At the DFT-PBEsol level, InGa2As3 (I-4m2, tetragonal) shows a conventional cell volume of 293.6 Å³ and a number of atoms in the cell of 12.
According to DFT-r2SCAN, Lu3ScS4 (Pm-3m, cubic) has a unit-cell volume of 151.4 Å³ and a number of formula units Z of 1.
According to DFT-r2SCAN, K2Sn4Se5S3 (P1, triclinic) has a cell volume V of 450.2 Å³, a number of formula units Z of 1 and a volume per atom of 32.16 Å³.
At the DFT-r2SCAN level, CaRhN (P4/mmm, tetragonal) shows a unit-cell volume (3 atoms) of 48.22 Å³.
According to DFT-r2SCAN, Ca2ZnPtN (P4/mmm, tetragonal) has a unit-cell volume of 90.45 Å³ and a number of atoms in the cell of 5.
At the r²SCAN+rVV10 level, RbBaAg2Te4 (I4mm, tetragonal) shows a cell volume of 507.8 Å³, a number of atoms in the cell of 16 and a volume per atom of 31.74 Å³.
At the PET-OMat-S (machine-learned potential) level, FeCoNi (I4mm, tetragonal) shows a cell volume V (6 atoms) of 67.73 Å³.
According to DFT-r2SCAN, CaBiTe2Br (C2/m) has a unit cell volume of 738.1 Å³, a number of atoms in the cell of 20 and a volume per atom of 36.91 Å³.
According to DFT-PBE, GeTiO4 (Cmmm) has a cell volume (12 atoms) of 123.0 Å³.
According to DFT-r2SCAN, MnNi6In (P-6m2) has a unit cell volume of 96.00 Å³ and a number of formula units Z of 1.
According to DFT-PBEsol, Ni2GeSi (P21) has a unit cell volume of 95.29 Å³, a number of atoms in the cell of 8 and a volume per atom of 11.91 Å³.
According to DFT-PBEsol, HfPt6Al (P4/mmm, tetragonal) has a cell volume V of 121.5 Å³ and a number of atoms in the cell of 8.
At the PBE+U level, thiospinel iron chromium sulfide shows a conventional cell volume (56 atoms) of 1053 Å³.
At the DFT-PBE level, BaSrTi2Se6 (P4/mmm, tetragonal) shows a unit-cell volume (10 atoms) of 258.3 Å³.
According to r²SCAN+D3(BJ), zinc(II) selenide (Cm, monoclinic) has a volume of the unit cell (Z = 6) of 268.5 Å³.
According to MACE-MPA-0 (machine-learned potential), Sc2Co2MnRuGe4 (C222, orthorhombic) (remark: not the ground state) has a unit cell volume (Z = 2) of 314.7 Å³.